First-principles data

1. In2GaTeSe2 (Cm, #8), uniaxial strain ∥ [100]: -2%: HSE06+D3 largest Te–ligand distance in the first coordination shell 2.795 Å